Simulation summary

Q: What does r²SCAN give for NbWMo2 in F-43m?
A: The imaginary part of the dielectric constant due to interband transitions at 0.5 eV is 58, the imaginary part of the dielectric constant due to interband transitions at 0.75 eV is 35, the imaginary part of the dielectric constant due to interband transitions at 1 eV is 39, the imaginary part of the dielectric constant due to interband transitions at 1.25 eV is 35, the imaginary part of the dielectric constant due to interband transitions at 1.5 eV is 34 and the imaginary part of the dielectric constant due to interband transitions at 2 eV is 25.

Task: estimate the r²SCAN result for pyrochlore-type TcPbO₃.
Answer: imaginary part of the dielectric constant due to interband transitions at 3 eV 4.9 and imaginary part of the dielectric constant due to interband transitions at 5 eV 4.5

Task: estimate the r²SCAN result for RhVTi₂ in P4/mmm, no. 123.
Answer: imaginary part of the dielectric constant due to interband transitions at 3 eV 19 and imaginary part of the dielectric constant due to interband transitions at 5 eV 9.9

Task: estimate the r²SCAN result for SnIrNb₆ in Pm-3, no. 200.
Answer: imaginary part of the dielectric constant due to interband transitions at 0.5 eV 119, imaginary part of the dielectric constant due to interband transitions at 0.75 eV 53, imaginary part of the dielectric constant due to interband transitions at 1 eV 47, imaginary part of the dielectric constant due to interband transitions at 1.25 eV 63, imaginary part of the dielectric constant due to interband transitions at 1.5 eV 53 and imaginary part of the dielectric constant due to interband transitions at 2 eV 32

Task: estimate the r²SCAN result for In₄Ag₄Sr₃ in Immm, no. 71.
Answer: imaginary part of the dielectric constant due to interband transitions at 3 eV 4.5 and imaginary part of the dielectric constant due to interband transitions at 5 eV 3.6

Q: What does r²SCAN give for Sr2AgSn in Fm-3m?
A: The imaginary part of the dielectric constant due to interband transitions at 0.5 eV is 22, the imaginary part of the dielectric constant due to interband transitions at 0.75 eV is 20, the imaginary part of the dielectric constant due to interband transitions at 1 eV is 8.0, the imaginary part of the dielectric constant due to interband transitions at 1.25 eV is 8.9, the imaginary part of the dielectric constant due to interband transitions at 1.5 eV is 13 and the imaginary part of the dielectric constant due to interband transitions at 2 eV is 13.

Q: What does r²SCAN give for Pt2InBi in P-6m2?
A: The imaginary part of the dielectric constant due to interband transitions at 0.5 eV is 20, the imaginary part of the dielectric constant due to interband transitions at 0.75 eV is 8.5, the imaginary part of the dielectric constant due to interband transitions at 1 eV is 11, the imaginary part of the dielectric constant due to interband transitions at 1.25 eV is 23, the imaginary part of the dielectric constant due to interband transitions at 1.5 eV is 33 and the imaginary part of the dielectric constant due to interband transitions at 2 eV is 22.

Task: estimate the r²SCAN result for Au₂AgBa₂ in C2/m, no. 12.
Answer: imaginary part of the dielectric constant due to interband transitions at 3 eV 4.6 and imaginary part of the dielectric constant due to interband transitions at 5 eV 5.2

Q: What does r²SCAN give for Hf2Cu2Be15 in R-3m?
A: The imaginary part of the dielectric constant due to interband transitions at 3 eV is 13 and the imaginary part of the dielectric constant due to interband transitions at 5 eV is 10.

Task: estimate the r²SCAN result for InAg₂La₃ in P4/mmm, no. 123.
Answer: imaginary part of the dielectric constant due to interband transitions at 3 eV 8.9 and imaginary part of the dielectric constant due to interband transitions at 5 eV 5.4

Q: What does r²SCAN give for Nb₂CuTe₄ in C2/m, no. 12?
A: The imaginary part of the dielectric constant due to interband transitions at 0.5 eV is 37, the imaginary part of the dielectric constant due to interband transitions at 0.75 eV is 19, the imaginary part of the dielectric constant due to interband transitions at 1 eV is 12, the imaginary part of the dielectric constant due to interband transitions at 1.25 eV is 12, the imaginary part of the dielectric constant due to interband transitions at 1.5 eV is 12 and the imaginary part of the dielectric constant due to interband transitions at 2 eV is 12.

Q: What does r²SCAN give for Mo₆AgSe₈ in R-3, no. 148?
A: The imaginary part of the dielectric constant due to interband transitions at 3 eV is 14 and the imaginary part of the dielectric constant due to interband transitions at 5 eV is 13.